First-principles data

GFN1-xTB (tight binding) predicts that NbMo2S3Se3 (P3m1) has a cell volume V (9 atoms) of 161.6 Å³.
PET-OMAD-S (machine-learned potential) gives HfScZn2 (Fm-3m) a cell volume V of 281.8 Å³ and a number of formula units Z of 4.
r2SCAN+SOC predicts that BaPt4Cd (F-43m) has a cell volume V (Z = 4) of 468.8 Å³.
r²SCAN gives Ho3SbO3 (C2/m) a cell volume V (28 atoms) of 506.2 Å³.
AM05 predicts that In5GaAl2P6Sb2 (Pm) has a cell volume V of 416.3 Å³ and a number of atoms in the cell of 16.
r²SCAN predicts that Zr3AlC (Pm-3m) has a cell volume V (5 atoms) of 92.26 Å³.
r2SCAN+rVV10 predicts that Cs2KInBr6 (Fm-3m) has a cell volume V (40 atoms) of 1494 Å³.
r²SCAN gives Rb3Nb5O10 (Amm2) a cell volume V of 533.2 Å³ and a number of atoms in the cell of 36.